First-principles data

| Crystal | System | Theory | Remark | Result |
|---|---|---|---|---|
| Ge_Si at the Er3Si5(0001)/Si(111) interface | 1.3×10¹⁴ cm⁻² | hybrid DFT (HSE06) | an idealized interface; the same calculation in r2SCAN failed its lab check | segregation energy relative to bulk silicon -0.14 eV; interfacial segregation energy relative to bulk Er3Si5 0.00 eV; partitioning energy (bulk Er3Si5 minus bulk Si) -0.14 eV |
| F interstitial at the NiSi/Si interface with NiSi(100) ∥ Si(111) | 1.3×10¹⁴ cm⁻² | DFT (r2SCAN) | another sort of site lies lower; the contact is strongly strained; an idealized interface; this method failed its lab check | segregation energy relative to bulk silicon -1.29 eV; interfacial segregation energy relative to bulk NiSi -2.81 eV; partitioning energy (bulk NiSi minus bulk Si) 1.52 eV |
| GaP/Si(001) interface containing Na interstitials | 1.69×10¹⁴ cm⁻² | DFT (r2SCAN) | - | segregation energy relative to bulk silicon 0.02 eV; interfacial segregation energy relative to bulk GaP -0.19 eV; partitioning energy (bulk GaP minus bulk Si) 0.20 eV |